Simulation summary

Crystal & Space group & Functional & Result \\
\hline
MnFeCo$_3$Ni$_3$ & Cccm, no. 66 & MACE-MPA-0 (machine-learned potential) & unit cell volume (Z = 4) 361.7 Å³; volume per atom 11.30 Å³ \\
MgZn$_4$S$_3$Se$_2$ & Imm2, no. 44 & optPBE-vdW & volume of the unit cell (20 atoms) 446.4 Å³; volume per atom 22.32 Å³ \\
UHf2N4 & Cmcm & DFT (r2SCAN) & unit cell volume 353.4 Å³; number of formula units Z 4; volume per atom 12.62 Å³ \\
B2 ScAu & - & optB88-vdW & unit-cell volume 38.91 Å³; number of atoms in the cell 2 \\
hexagonal zinc monoselenide & - & PET-OMat-S (machine-learned potential) & unit cell volume 94.59 Å³; number of atoms in the cell 4 \\
AgAuZn$_2$ & Fm-3m, no. 225 & DFT (r2SCAN) & cell volume (Z = 4) 248.5 Å³ \\
Ta2NbCN2 & Pm & DFT-PBEsol & volume of the conventional unit cell 68.86 Å³; number of atoms in the cell 6 \\
rock-salt zirconium(IV) carbide & Fm-3m, no. 225 & DFT-PBE & conventional cell volume 104.7 Å³; number of atoms in the cell 8; volume per atom 13.09 Å³ \\
CdBiSb & P1, no. 1 & r²SCAN+rVV10 & unit cell volume (Z = 2) 174.0 Å³ \\
SrCuHgF$_6$ & C2, no. 5 & DFT (r2SCAN) & cell volume 530.6 Å³; number of atoms in the cell 36 \\
La$_3$RhTe$_4$ & R3m, no. 160 & DFT-PBE & cell volume V (hexagonal axes) 871.7 Å³; number of atoms in the cell 24 \\
tristrontium aluminate (Sr$_3$Al$_2$O$_6$) & I4/mmm, no. 139 & DFT (r2SCAN) & unit cell volume 283.6 Å³; number of atoms in the cell 22 \\
Pt$_4$Cu & I4/m, no. 87 & r²SCAN+SOC & cell volume 146.2 Å³; number of formula units Z 2 \\
CaMg$_2$NSb & P4/mmm, no. 123 & DFT-PBEsol & volume of the unit cell (5 atoms) 91.63 Å³ \\
Mo$_3$Cu & Cmmm, no. 65 & r²SCAN+rVV10 & unit cell volume (Z = 2) 116.9 Å³ \\
C$_3$H$_8$N$_2$S$_2$ & P2$_1$/c, no. 14 & r²SCAN+rVV10 & volume of the conventional unit cell 596.4 Å³; number of formula units Z 4; volume per atom 9.940 Å³ \\